DFT results

- LiPF₆ (lithium hexafluorophosphate) (space group R3̄): PBEsol, harmonic ratio of upper to lower edge frequency of the lowest phonon band gap (PBEsol, 1 if no gap) 1.89, phonon zero-point energy (ZPE) with the PBEsol functional 72.7 meV atom⁻¹, PBEsol vibrational entropy S_vib at 298 K 162.4 J/(mol K)